First-principles data

DFT (PBEsol) run on Nb6Pt3Cu2Ni (C2/m) finished: unit cell volume = 362.4 Å³, number of formula units Z = 2, volume per atom = 15.10 Å³
DFT (PBEsol) run on trigonal Ba3SeTe2 (P-3m1, #164) finished: unit cell volume (Z = 1) = 237.6 Å³
r2SCAN meta-GGA run on monoclinic niobium aluminum arsenide Nb3Al5As (C2, #5) finished: unit cell volume (Z = 2) = 295.5 Å³
HSE06 hybrid DFT run on monoclinic Mg4S2SeTe (Cm, #8) finished: unit cell volume = 326.6 Å³, number of formula units Z = 2
r²SCAN+rVV10 run on monoclinic tin selenide SnSe5 (C2/m, #12) finished: unit cell volume (12 atoms) = 304.0 Å³
r2SCAN meta-GGA run on In2GeS (R-3m) finished: unit cell volume (hexagonal axes, Z = 3) = 270.2 Å³
PET-OMat-S (machine-learned potential) run on monoclinic Ta3NbN4O4 (Cm, #8) finished: unit cell volume (24 atoms) = 331.5 Å³
HSE06 hybrid DFT run on orthorhombic intermetallic TiCuZnAl (Pmmm, #47) (remark: doubtful: it relaxed to a cell whose proportions differ from the given one's by over 8%) finished: unit cell volume = 58.17 Å³, number of atoms in the cell = 4
r²SCAN+rVV10 run on Cs2PdP2 (Cmcm) finished: unit cell volume (20 atoms) = 595.2 Å³
r2SCAN meta-GGA run on V5B6 (Pmma) finished: unit cell volume (22 atoms) = 189.9 Å³, volume per atom = 8.630 Å³
r2SCAN meta-GGA run on Sc6Ti10C15 (Im-3m) finished: unit cell volume = 701.8 Å³, number of atoms in the cell = 62
r2SCAN meta-GGA run on BaAg2As2 (I4/mmm) finished: unit cell volume = 235.5 Å³, number of formula units Z = 2, volume per atom = 23.55 Å³